DFT results

DFT-r2SCAN run on cubic perovskite RbCdF3(110) surface, terminated by half a plane of F over RbCdF finished: theoretical E_g,surf = 3.96 eV
r2SCAN+rVV10 run on RbInS2(110) surface (C2/c, monoclinic), terminated by 2 S over In finished: theoretical E_g,surf = 1.90 eV
DFT-r2SCAN run on BaGa4O7(10-10) surface (P6_3/m, hexagonal), terminated by BaGa2O4 over Ga4O6 finished: theoretical E_g,surf = 3.38 eV